Simulation summary

formula & symmetry & system & functional & remark & result \\
\hline
BiSc(BO3)2 & R-3 & at 600 K & DFT-r2SCAN & - & ω at 50% κ$_{ph}$ accumulation (100 nm grains) 76 cm⁻¹; ω at 90% κ$_{ph}$ accumulation (100 nm grains) 346 cm⁻¹ \\
Au4InSn2 & Pbam & Ag substituting for Au (next to 2 Au, 2 In and 3 Sn), 1 in 16 & DFT-PBEsol & doubtful & N(E) within ~0.4 eV of E$_{F}$ 0.323 states/eV per atom \\
NbSe2Cl2 & P-1 & F on Cl's site, site 2i at 0.16 0.99 0.78 & r2SCAN+rVV10 with HSE06 band edges & further charges may be stable & (+/0) defect level above the top of the valence band 0.16 eV; (+/0) defect level below the bottom of the conduction band 1.72 eV \\
SrPdSn3 & I4mm & - & DFT (LDA) & - & N(E) within ~0.2 eV of E$_{F}$ 0.335 states/eV per atom \\